DFT results

Formula & Symmetry & Case & Method & Longitudinal speed of sound in a polycrystal [km/s] & Transverse speed of sound in a polycrystal [km/s] & Elastic Debye temperature [K] \\
\hline
Ir3In & Pm-3m & - & PET-MAD-S 1.6 (machine-learned potential) & 4.274 & 2.088 & 280.3 \\
yttrium indium nitride (Y$_{6}$In$_{2}$N) & Fm$\bar{3}$m, #225 & - & MACE-MPA-0 (machine-learned potential) & 4.381 & 2.501 & 280.4 \\
MgZn$_{3}$Po$_{4}$ & P$\bar{4}$3m, #215 & - & PET-MAD-S 1.6+D3(BJ) (machine-learned potential) & 2.941 & 1.451 & 152.3 \\
beryllium magnesium zinc sulfide (BeMgZn$_{2}$S$_{4}$) & P$\bar{4}$2m, #111 & - & PBEsol & 6.092 & 3.186 & 400.4 \\
intermetallic Ba$_{6}$Zn$_{2}$HgIn$_{3}$ & Immm, #71 & - & PBEsol & 2.830 & 1.652 & 167.3 \\
intermetallic CoPt$_{2}$Cu & P4/mmm, #123 & - & PBEsol & 4.820 & 2.525 & 356.5 \\
Ti$_{2}$CoPtNi$_{2}$Zn$_{2}$ & C222, #21 & - & PBEsol & 5.492 & 2.787 & 399.2 \\
magnesium zirconium titanium nitride (Mg$_{3}$Zr$_{2}$TiN$_{6}$) & C2/m, #12 & - & PBEsol & 8.738 & 5.289 & 787.6 \\
CdZn$_{3}$Te$_{2}$S$_{2}$ & Amm2, #38 & - & PBEsol & 4.098 & 2.100 & 240.5 \\
potassium calcium tantalum oxide (KCaTa$_{2}$O$_{6}$) & Fm$\bar{3}$m, #225 & - & MACE-MPA-0 (machine-learned potential) & 6.609 & 3.588 & 506.5 \\
Mg4Zn4SeTe7 & Pmm2 & - & PBEsol & 3.754 & 1.882 & 202.8 \\
barium silver phosphide (Ba$_{2}$Ag$_{3}$P) & Pmm2, #25 & - & PBEsol & 3.409 & 1.792 & 199.1 \\
γ''-FeN & - & - & SevenNet-0 (machine-learned potential) & 6.798 & 2.092 & 335.4 \\
lithium copper silicide (LiCu$_{2}$Si) & Fm$\bar{3}$m, #225 & at 20 GPa & PET-OMAD-S (machine-learned potential) & 6.712 & 3.415 & 528.6 \\
gadolinium carbide (GdC$_{2}$) & C2/m, #12 & - & HSE06 & 5.009 & 2.691 & 374.1 \\
La$_{2}$Ni$_{8}$SiGe & Immm, #71 & - & PBEsol & 5.234 & 2.645 & 365.8 \\